Formula & Symmetry & Case & Method & Remark & Result & experimental value \\
\hline
LaCuSe2 & P21/c & interstitial H, in the growth that favours it most & r²SCAN with HSE06 band edges & - & formation energy in the +1 charge state with the Fermi level at the valence band maximum 1.05 eV; formation energy in the 0 charge state with the Fermi level at the valence band maximum 1.66 eV; formation energy in the -1 charge state with the Fermi level at the valence band maximum 2.40 eV & - \\
Ga$_{0.75}$Mo$_{0.25}$N & #186 & randomly substituted solid solution & DFT-r2SCAN & - & energy of mixing 164.8 meV/atom; mixing enthalpy interaction parameter 1.758 eV per shared site; spin magnetisation per atom 0.03 μB per atom; mass per unit volume 6.31 g/cm³; volume expansion relative to Vegard's rule 3.2 % & - \\
YBi$_{2}$SbO$_{6}$ & #13 & - & r²SCAN+U & - & shear modulus G 29 GPa; elastic modulus 77 GPa & - \\
LaRhAuGe$_{2}$ & #129 & - & DFT-r2SCAN & - & cell volume per atom 19.8 Å3/atom & - \\
Ti8C4ON3 & R-3m & - & DFT-r2SCAN & - & titanium 3d density of states at the Fermi energy per eV per titanium atom 0.60; carbon 2p density of states at the Fermi energy per eV per carbon atom 0.096; oxygen 2p density of states at the Fermi energy per eV per oxygen atom 0.11; nitrogen 2p density of states at the Fermi energy per eV per nitrogen atom 0.11 & - \\
C$_{14}$H$_{10}$CoN$_{6}$O$_{4}$ & #9 & - & r²SCAN+rVV10 & - & EFG V$_{zz}$ (Co) 11.5 ×10²¹ V/m²; quadrupole asymmetry parameter for cobalt 0.51; magnitude of the Co quadrupole coupling constant 117 MHz; highest Co NQR frequency 24.4 MHz & - \\
TiRuPtCu & #47 & - & DFT-PBEsol & - & min. optical phonon freq. at Γ (imag. as negative) 136.2 cm-1; λ$_{e}$-ph 0.502; mean free path l$_{e}$ of conduction electrons at 300 K 3.603 nm & - \\
Hf$_{6}$InSn & #123 & - & DFT-r2SCAN & - & stiffness coefficient c$_{11}$ 151 GPa; stiffness coefficient c$_{12}$ 95.3 GPa; stiffness coefficient c$_{13}$ 92.6 GPa; stiffness coefficient c$_{33}$ 151 GPa; stiffness coefficient c$_{44}$ 89.1 GPa; stiffness coefficient c$_{66}$ 89.1 GPa & - \\
CoPd$_{2}$Pt$_{2}$ & #139 & (101) face, terminated by half a plane of Co, with Pd beneath & DFT-r2SCAN & - & work function φ 4.77 eV & - \\
HZO & #7 & Mg substitutional on Hf adjacent to a La substitutional on Zr (Mg$_\text{Hf}$–La$_\text{Zr}$), ordered arrangement of the alloy atoms & DFT-HSE06 & the host may rearrange around La_Zr–Mg_Hf(-1) & μ$_{spin}$(q = -1) 0 μB & - \\
HfZrGa & #69 & - & DFT-r2SCAN & - & computed E$_{g}$^SOC 0.00 eV & - \\
Al$_{18}$Mg$_{6}$W$_{76}$ metallic glass & - & - & DFT-r2SCAN & a learned potential made the glass & mass density ρ$_{m}$ 14.843 g/cm³; ⟨CN⟩ 12.588; mean bond length ⟨d⟩ 2.859 angstrom; formation energy relative to the pure elements 0.312 eV/atom & - \\
MgMnMo$_{2}$O$_{8}$ & #3 & (1,1) superlattice & DFT-r2SCAN & - & maximum atom-resolved spin moment 4.356 μB & - \\
a-ZrO$_{2}$-HfO$_{2}$-Y$_{2}$O$_{3}$ (17.4 mol% HfO$_{2}$ and 8.7 mol% Y$_{2}$O$_{3}$, balance ZrO$_{2}$) & - & - & r²SCAN+rVV10 & a learned potential made the glass & optical relative permittivity ε$_{opt}$ 4.49; ε$_{s}$ 22.6 & - \\
Cu$_{8}$O$_{7}$ & #119 & - & DFT-r2SCAN & - & centroid of the phonon DOS 312 cm-1; Debye temperature from the mean lattice vibrational frequency 598 K; largest phonon DOS gap 44 cm-1; vibrational energy at 0 K 58.0 meV/atom; isochoric specific heat capacity (298 K) 0.485 J/g·K & - \\
CaCrO4 & Cmcm & - & DFT-r2SCAN & - & E$_{hull}$ 22 meV/atom; cohesive energy (E$_{coh}$) 5.33 eV/atom; mass per unit volume 3.17 g/cm³ & CaCrO4 (I41/amd): density = 3.12 g/cm³ \\
double perovskite Ca$_{2}$AlTaO$_{6}$ & - & - & r²SCAN+SOC & - & r²SCAN bandgap including SOC 4.68 eV & - \\
a-Y$_{0.4}$O$_{0.6}$ & - & N substitutional on O (N$_\text{O}$), averaged over sites & DFT-HSE06 & this method missed its lab check; a learned potential made the glass & vertical transition level (0 → +1) relative to the valence band maximum 0.22 eV; vertical trap depth below the conduction band edge for q = 0 → +1 4.97 eV; vertical transition level (0 → -1) relative to the valence band maximum 3.40 eV; vertical trap depth below the conduction band edge for q = 0 → -1 1.80 eV; vertical transition level (-1 → 0) relative to the valence band maximum 0.95 eV; vertical trap depth below the conduction band edge for q = -1 → 0 4.24 eV & - \\
Sc$_{6}$GaTe$_{3}$S$_{2}$ & #12 & - & DFT-r2SCAN & - & n(Sc 3d) per atom summed over filled states 1.9; Sc 3d-band center vs. E$_{F}$ (occupied states) -2.75 eV; n(Ga 4s) per atom summed over filled states 1.3; Ga 4s-band center vs. E$_{F}$ (occupied states) -6.55 eV; n(Ga 4p) per atom summed over filled states 2.8; Ga 4p-band center vs. E$_{F}$ (occupied states) -1.68 eV & - \\
Na$_{5}$YW$_{4}$O$_{16}$ & #88 & - & DFT-r2SCAN & - & mean Bader effective charge Q$_{B}$ of Na 0.90 e; mean Bader effective charge Q$_{B}$ of Y 2.34 e; mean Bader effective charge Q$_{B}$ of W 2.97 e; mean Bader effective charge Q$_{B}$ of O -1.17 e & - \\
NaCaInF$_{6}$ & #143 & - & PET-MAD-S 1.6 (machine-learned potential) & - & VRH shear modulus G 47.38 GPa; E$_{VRH}$ 121.8 GPa; elastic constant C$_{11}$ 160.2 GPa; elastic constant C$_{12}$ 57.99 GPa; elastic constant C$_{13}$ 69.84 GPa; elastic constant C$_{33}$ 137.5 GPa & - \\
TiMoSiGe & #25 & - & DFT-PBEsol & - & electronic density of states near the Fermi level (within about 0.4 eV) 0.598 states/eV per atom & - \\
K3PdCl5 & P4/mbm & - & r²SCAN+rVV10 & - & E$_{hull}$ 33 meV/atom; cohesive energy (E$_{coh}$) 3.30 eV/atom; mass per unit volume 2.74 g/cm³ & - \\
VO(HPO4)·2H2O & P21/c & - & r²SCAN+U+rVV10 shifted to the HSE06 gap & - & long-wavelength limit of the optical refractive index n$_{∞}$ 1.71; high-frequency dielectric constant ε$_{∞}$ 2.91; RI at 589 nm 1.73; static electronic birefringence 0.213; birefringence at 589 nm 0.235; Abbe's number 39 & - \\